Simulation summary

Within r2SCAN meta-GGA, FeIrV2 (space group P4_2/mmc, #131) (remark: the magnetic order is undecided) is found to have a magnetic moment of 0.72 μB/atom.